When tolbachite (CuCl2) (space group C2/m) is calculated with optB88-vdW, the calculated min. direct gap is 0.55 eV.
When vacancy-ordered double perovskite Cs₂TeI₆ is calculated with r2SCANh, the calculated min. direct gap is 2.30 eV.
When CsTlHgBr₄ (space group P2₁/m) is calculated with DFT-HSE06, the calculated min. direct gap is 3.53 eV, the calculated band gap with SOC is 3.33 eV and the calculated smallest same-k valence-to-conduction gap with SOC is 3.45 eV.
We ran r2SCAN+rVV10 on K₂NaCaI₅ (space group Cmc2₁) and found that its calculated min. direct gap is 4.23 eV and its calculated band gap with SOC is 3.91 eV.
We ran r2SCAN+U on FeClO₂ (space group P2/c) and found that its calculated min. direct gap is 1.31 eV.
When FrAuSiS3 (space group C2/m) is calculated with DFT-HSE06, the calculated min. direct gap is 3.26 eV, the calculated band gap with SOC is 2.86 eV and the calculated smallest same-k valence-to-conduction gap with SOC is 3.15 eV.
We ran r2SCAN+rVV10 on C₄H₈BF₄N₅ (space group P1̄) and found that its calculated min. direct gap is 4.26 eV.
We ran DFT-HSE06 on BaGd₂Si₃O₁₀ (space group P2₁/m) and found that its calculated min. direct gap is 6.56 eV and its calculated band gap with SOC is 6.38 eV.
When Zn5SnS6 (space group C2/m) is calculated with DFT-HSE06, the calculated min. direct gap is 2.87 eV.
We ran r2SCAN+U on RbCrV₃O₈ (space group Cm) and found that its calculated min. direct gap is 0.93 eV.
When RbTlHg₂Br₆ (space group C2/c) is calculated with r2SCAN+rVV10, the calculated min. direct gap is 2.62 eV and the calculated band gap with SOC is 2.55 eV.
We ran DFT-HSE06 on CsBa₂PuO₅ (space group Immm) and found that its calculated min. direct gap is 2.84 eV.
When Ca2YTaO6 (space group I4/m) is calculated with DFT-HSE06, the calculated min. direct gap is 5.49 eV, the calculated band gap with SOC is 5.35 eV and the calculated smallest same-k valence-to-conduction gap with SOC is 5.37 eV.
We ran DFT-HSE06 on ZnSbF₅ (space group C2/c) and found that its calculated min. direct gap is 5.89 eV, its calculated band gap with SOC is 5.85 eV and its calculated smallest same-k valence-to-conduction gap with SOC is 5.85 eV.
When Ca₂HfO₄ (space group Pbam) is calculated with GW (G0W0@r2SCAN), the calculated min. direct gap is 6.27 eV, the QP renormalization factor Z_VBM is 0.78, the renormalisation factor Z at the conduction-band minimum is 0.84, the calculated band gap with SOC is 6.27 eV and the calculated smallest same-k valence-to-conduction gap with SOC is 6.27 eV.
We ran r2SCAN+rVV10 on C₁₄H₁₃PS (space group P2₁) and found that its calculated min. direct gap is 3.41 eV.
We ran DFT-r2SCAN on GeAs₂O₅ (space group P2₁) and found that its calculated min. direct gap is 4.15 eV.
When HfCl₂ (space group P6₃/mmc) is calculated with HSE06+D3, the calculated min. direct gap is 2.30 eV, the calculated band gap with SOC is 1.32 eV, the D_calc is 6.92 g/cm³ and the decomposition energy ΔEd (compound minus competing phases) is 3 meV/atom.
When Co₃OF₅ (space group Cm) is calculated with r2SCAN+U, the calculated min. direct gap is 1.51 eV.
We ran DFT-HSE06 on LuHSe (space group P6̄m2) and found that its calculated min. direct gap is 2.71 eV and its calculated band gap with SOC is 2.14 eV.
When Mg₂Mo₃O₈ (space group P6₃mc) is calculated with DFT-HSE06, the calculated min. direct gap is 3.04 eV, the calculated band gap with SOC is 3.04 eV and the D_calc is 5.46 g/cm³.
We ran r2SCAN+rVV10 on ZrSnTe3 (space group Pnma) and found that its calculated min. direct gap is 0.39 eV.
When BiScS₂ (space group P1) is calculated with DFT-HSE06, the calculated min. direct gap is 1.18 eV, the calculated band gap with SOC is 0.09 eV and the calculated smallest same-k valence-to-conduction gap with SOC is 0.11 eV.
We ran DFT-HSE06 on Al4CO4 (space group Cmc21) and found that its calculated min. direct gap is 5.34 eV.
We ran DFT-HSE06 on C₁₂H₃₀N₂O₇ (space group R3) and found that its calculated min. direct gap is 6.65 eV and its calculated band gap with SOC is 6.59 eV.
When MgMn2Fe2(PO4)4 (space group P1) is calculated with r2SCAN+U, the calculated min. direct gap is 0.39 eV.
When Ba₂CuTeO₆ (space group C2/m) is calculated with HSEsol, the calculated min. direct gap is 3.51 eV.
We ran DFT-HSE06 on CuGa2AsSe2 (space group I-4m2) and found that its calculated min. direct gap is 0.89 eV, its calculated band gap with SOC is 0.81 eV and its calculated smallest same-k valence-to-conduction gap with SOC is 0.81 eV.
When BaMg₂Ga₂N₄ (space group Cm) is calculated with DFT-HSE06, the calculated min. direct gap is 3.15 eV and the calculated band gap with SOC is 3.13 eV.
We ran DFT-HSE06 on C₆H₂N₁₄O₄ (space group P2₁/c) and found that its calculated min. direct gap is 3.50 eV and its calculated band gap with SOC is 3.37 eV.
We ran DFT-HSE06 on Li₃GaH₆ (space group P2₁/c) and found that its calculated min. direct gap is 3.43 eV and its calculated band gap with SOC is 3.42 eV.
When HgCdSnSe4 (space group I-4) is calculated with r2SCAN+rVV10, the calculated min. direct gap is 0.81 eV and the calculated band gap with SOC is 0.70 eV.